Computed values

| Formula | Symmetry | Theory | Photon energy at which the direct absorption coefficient reaches 1 μm⁻¹ [eV] | Computed excess of the optical onset over the energy gap [eV] | Photon energy at which the direct absorption coefficient reaches 10 μm⁻¹ [eV] | Direct-transition absorption coefficient α(589 nm) [per μm] | Limiting efficiency of a 0.5-micrometre-thick solar cell based on the direct absorption spectrum [%] |
|---|---|---|---|---|---|---|---|
| Mn2Fe3SbP6O24 | #146 | r²SCAN+U shifted to the HSE06 gap | 3.52 | 0.01 | 4.30 | 0.00 | 1.1 |
| molybdenum oxide MoO3 | #161 | r²SCAN shifted to the HSE06 gap | 3.81 | 0.12 | 4.44 | 0.00 | 0.3 |
| CsKAl2Cl8 | R-3 | r²SCAN+rVV10 shifted to the HSE06 gap | 7.27 | 0.26 | 7.92 | 0.00 | 0.0 |
| calcium silver hafnium fluoride CaAg2HfF8 | #47 | r²SCAN shifted to the HSE06 gap | 5.68 | 1.16 | 6.44 | 0.00 | 0.0 |